crystal; symmetry; functional; result
brannerite-type CuV2O6; C2/m; DFT-r2SCAN; "axial strain ε_a (%) at a volume strain of 1% 0.15; axial strain ε_b (%) at a volume strain of 1% 0.00; % change in c per 1% change in cell volume 0.48"
tetragonal AlGaAs2(100) [zincblende (110)]/cubic CaO(100) interface; -; r2SCAN+rVV10; "ideal work of separation 0.761 J/m2; d_min (film–substrate) 1.83 Å; interface dipole Δ 3.06 eV"